Calculated properties

We ran r2SCAN on HgCr5Se8 in No. 12 and found that its N(E_F) including spin-orbit coupling is 0.28 per eV per atom.
When a (11-20)-oriented surface of ScPt2In2 in No. 164 is calculated with r2SCAN+rVV10, the surface energy σ is 1.46 J/m².
We ran r2SCAN+rVV10 on Cs2PbCl4 in No. 139 and found that its mean Bader charge on cesium atoms is 0.89 e, its mean Bader charge on lead atoms is 1.30 e and its mean Bader charge on chlorine atoms is -0.77 e.
We ran r2SCAN shifted to the HSE06 gap on CaCr2S4 in No. 74 and found that its static refractive index n(0) is 2.70, its optical permittivity ε_opt is 7.26, its RI at 589 nm is 3.11, its static electronic birefringence is 0.038, its birefringence value (Δn) at λ = 589 nm is 0.089 and its energy at which direct absorption first reaches 1 per micrometre is 2.19 eV.
We ran r2SCANh on Ag2In2GeSe6 in No. 9 (structure from r2SCAN with the rVV10 vdW correction) and found that its theoretical E_gap is 1.37 eV. Experiment gives it an optical gap of 1.55 eV (single crystal, 300 K, at fixed absorption level 300 cm-1, optical transmission).
When FeCoNi2 in No. 25 is calculated with MACE-MPA-0 (machine-learned potential), the shear modulus (VRH average) is 93.00 GPa, the Hill-averaged Young's modulus is 240.1 GPa, the isotropic Poisson ratio (VRH) is 0.291, the isotropic aggregate V_P is 6.061 km s⁻¹, the shear sound speed (polycrystalline) is 3.290 km s⁻¹ and the θ_D^el is 488.2 K.
We ran r2SCAN on La2Mo2N5 in No. 123 (remark: metallic, and in good metals electrons carry most of the heat) and found that its K/μ is 1.93, its P-wave velocity V_P is 6.80 km s⁻¹, its shear sound velocity is 3.77 km s⁻¹, its mean sound speed is 4.20 km s⁻¹, its Debye temperature θ_D is 524 K and its lower limit of lattice thermal conductivity is 1.4 W/m·K.
We ran r2SCAN+U on MgVO3 in No. 62 (remark: without LO-TO splitting) and found that its maximum zone-center phonon frequency (no LO-TO splitting) is 759 cm^-1.
We ran r2SCAN+U on Ti2GeO5 in No. 61 and found that its volume per atom is 12.0 Å3/atom.
We ran HSE06 on CaSnF6 in No. 225 and found that its theoretical E_g^dir is 8.10 eV, its theoretical E_g^SOC is 8.09 eV and its theoretical min. direct gap (incl. SOC) is 8.09 eV.
When Cr2As in No. 129 is calculated with r2SCAN, the reflectivity (450 nm) is 42 %, the reflectivity (550 nm) is 44 %, the reflectivity (633 nm) is 40 % and the reflectivity (650 nm) is 40 %.
We ran r2SCAN+rVV10 on the (10-1) surface of SbAs3Te6 in P21/m and found that its surface energy σ is 0.27 J/m².
We ran r2SCAN on LiBC4N4 in P-43m and found that its K/μ is 5.36, its P-wave velocity V_P is 5.53 km s⁻¹, its shear sound velocity is 2.14 km s⁻¹, its mean sound speed is 2.43 km s⁻¹, its Debye temperature θ_D is 283 K and its lower limit of lattice thermal conductivity is 0.84 W/m·K.
We ran MS0 on ordered In0.25Ga0.75P0.75As0.25 in No. 160 (-1.5% (0001) biaxial strain, out-of-plane dimension fixed) and found that its average in-plane normal stress (+ tensile, − compressive) is -2.919 GPa.
When Cs4Sm3TmSe8 in No. 166 is calculated with r2SCAN+rVV10 shifted to the HSE06 gap, the static refractive index n(0) is 2.30, the optical permittivity ε_opt is 5.27, the RI at 589 nm is 2.45, the static electronic birefringence is 0.081, the birefringence value (Δn) at λ = 589 nm is 0.117 and the energy at which direct absorption first reaches 1 per micrometre is 3.13 eV.
We ran r2SCAN on LiTi2CoIr2Al2 in No. 115 and found that its Ti 3d orbital occupancy per atom is 2.9, its occupied Ti 3d band centre relative to E_F is -2.29 eV, its Co 3d orbital occupancy per atom is 7.8, its occupied Co 3d band centre relative to E_F is -2.22 eV, its Ir 5d orbital occupancy per atom is 8.1 and its occupied Ir 5d band centre relative to E_F is -3.37 eV.